Crystal	Space group	System	Theory	Remark	Result	experiment
BaMo2As2	Amm2	-	r2SCAN+rVV10	-	V/N 26 A^3/atom	-
Lu<sub>5</sub>Pt<sub>3</sub>	P6<sub>3</sub>/mcm	-	r2SCAN meta-GGA	-	ρ 13.74 g cm⁻³; decomposition energy (negative if stable) 27 meV/atom; atomisation energy per atom 5.94 eV atom⁻¹; density of states at the Fermi level 0.77 per eV per atom	-
AlCu	P4/mmm	+2% biaxial strain in the (110) plane	r2SCAN meta-GGA	without LO-TO splitting	maximum zone-center phonon frequency (no LO-TO splitting) 254 cm^-1	-
ordered Sn<sub>0.5</sub>Si<sub>0.5</sub>O<sub>2</sub>	I-4	-3.6% uniaxial strain along [001]	DFT (PBEsol)	-	V/N 18 A^3/atom	-
ThMnCuSi<sub>2</sub>	P4<sub>2</sub>/mmc	-	r2SCAN meta-GGA	-	V/N 17 A^3/atom	-
YAH (yttrium orthoaluminate)	-	(21-30) face	r2SCAN+rVV10	-	E<sub>surf</sub> 1.2 J m⁻²	-
ordered Sn<sub>0.5</sub>Ge<sub>0.5</sub>S	Pmc2<sub>1</sub>	-	r2SCAN meta-GGA	-	effective mass of electrons 0.42 m0	-
CoAl (cobalt aluminide)	Pm-3m	on the lattice of IrAl	r2SCAN meta-GGA	-	magnetic moment per atom 0.2 μ_B/atom	-
Nd<sub>2</sub>N	R-3m	-	optB86b-vdW	-	ρ 7.04 g cm⁻³; decomposition energy (negative if stable) 63 meV/atom; density of states at the Fermi level 0.71 per eV per atom	-
Cd<sub>2</sub>SeBr<sub>2</sub>	R-3m	-	r2SCAN+rVV10	-	V/N 26 A^3/atom	-
GaF<sub>3</sub> (gallium fluoride)	R-3c	-	SCAN	-	computed energy gap 5.9 eV	band gap 9.6 eV (rhombohedral)
Li<sub>2</sub>(BF<sub>4</sub>)F	I4<sub>1</sub>/amd	-	r2SCAN meta-GGA	-	B<sub>0</sub> 53 GPa	-
CeCuBi	F-43m	-	PET-OMat-S (machine-learned potential)	-	softest optical mode frequency at q = 0 (negative if unstable) 112.7 cm^-1	-
La<sub>5</sub>Sb<sub>2</sub>As<sub>2</sub>Te	P6<sub>3</sub>/mmc	-	r2SCAN meta-GGA	-	ρ 6.12 g cm⁻³; atomisation energy per atom 5.00 eV atom⁻¹; density of states at the Fermi level 0.32 per eV per atom	-
PdTl4Pb3	I4/m	-	r2SCAN meta-GGA	-	ρ 11.17 g cm⁻³; atomisation energy per atom 2.66 eV atom⁻¹; density of states at the Fermi level 0.584 per eV per atom	-
ordered Rb<sub>0.2</sub>Li<sub>0.8</sub>Br	P2<sub>1</sub>	-	PBEsol, harmonic	-	PBEsol frequency of the lowest zone-center optical mode (imaginary given as negative) 21 cm^-1; ω<sub>max</sub>(Γ) (PBEsol, no NAC) 355 cm^-1; lowest phonon frequency at cell-doubling q-points (PBEsol, negative if imaginary) -9 cm^-1; largest imaginary phonon frequency from PBEsol (shown as negative, 0 if none) -9 cm^-1; maximum lattice vibrational frequency at the PBEsol level 366 cm^-1	-